cubic Co₂GaAl (Fm-3m, no. 225) by r2SCAN meta-GGA => lowest zone-center optical phonon frequency (negative if imaginary) 242.6 cm⁻¹, directionally averaged linear coefficient of thermal expansion (CTE) at 300 K 9.634 ×10⁻⁶ K⁻¹, Grüneisen parameter at 300 K 1.775, C_P(T = 300 K) 91.16 J/(mol K), 298.15 K entropy 96.96 J/(mol K)
cubic Mg₃Ca (Fm-3m, no. 225) by PET-OMAD-S (machine-learned potential) => lowest zone-center optical phonon frequency (negative if imaginary) 168.7 cm⁻¹, directionally averaged linear coefficient of thermal expansion (CTE) at 300 K 26.71 ×10⁻⁶ K⁻¹, Grüneisen parameter at 300 K 1.556, C_P(T = 300 K) 98.16 J/(mol K), 298.15 K entropy 137.16 J/(mol K)
cubic Y₃ZrO (Pm-3m, no. 221) by PET-OMAD-S (machine-learned potential) => lowest zone-center optical phonon frequency (negative if imaginary) 140.9 cm⁻¹, directionally averaged linear coefficient of thermal expansion (CTE) at 300 K 11.19 ×10⁻⁶ K⁻¹, Grüneisen parameter at 300 K 1.437, C_P(T = 300 K) 118.40 J/(mol K), 298.15 K entropy 170.15 J/(mol K)
RhPt2 (P-3m1) by DFT (PBEsol) => lowest zone-center optical phonon frequency (negative if imaginary) 79.01 cm⁻¹, directionally averaged linear coefficient of thermal expansion (CTE) at 300 K 8.112 ×10⁻⁶ K⁻¹, α_⊥c(300 K) 7.621 ×10⁻⁶ K⁻¹, linear thermal expansion coefficient parallel to the c axis at 300 K 9.095 ×10⁻⁶ K⁻¹, Grüneisen parameter at 300 K 2.473, C_P(T = 300 K) 76.71 J/(mol K)
cubic PtGaGe (F-43m, no. 216) by DFT (PBEsol) => lowest zone-center optical phonon frequency (negative if imaginary) 162.4 cm⁻¹, directionally averaged linear coefficient of thermal expansion (CTE) at 300 K 10.26 ×10⁻⁶ K⁻¹, Grüneisen parameter at 300 K 1.772, C_P(T = 300 K) 73.71 J/(mol K), 298.15 K entropy 114.69 J/(mol K)
orthorhombic germanium oxide (GeO₂) (Ama2, no. 40) by DFT (PBEsol) => lowest zone-center optical phonon frequency (negative if imaginary) 31.15 cm⁻¹, Grüneisen parameter at 300 K 0.198, C_P(T = 300 K) 53.52 J/(mol K), 298.15 K entropy 61.74 J/(mol K); vs observed: GeO2 (crII, P42/mnm): standard entropy = 39.71 J/(mol K) (298.15 K); GeO2 (phase not stated): heat capacity = 12.45 cal/(mol K) (298 K); GeO2 (rutile, P42/mnm): Grüneisen parameter = 1.166 (293 K, thermal, from Hill average bulk modulus, ultrasonic pulse)
Al2B4N5Sb (R3) by r2SCAN meta-GGA => lowest zone-center optical phonon frequency (negative if imaginary) 190.6 cm⁻¹, directionally averaged linear coefficient of thermal expansion (CTE) at 300 K 4.831 ×10⁻⁶ K⁻¹, Grüneisen parameter at 300 K 1.006, C_P(T = 300 K) 171.1 J/(mol K), 298.15 K entropy 119.03 J/(mol K)
cubic Mg₃TlN (Pm-3m, no. 221) by PET-OMAD-S (machine-learned potential) => lowest zone-center optical phonon frequency (negative if imaginary) 120.3 cm⁻¹, directionally averaged linear coefficient of thermal expansion (CTE) at 300 K 14.70 ×10⁻⁶ K⁻¹, Grüneisen parameter at 300 K 1.438, C_P(T = 300 K) 113.65 J/(mol K), 298.15 K entropy 145.70 J/(mol K)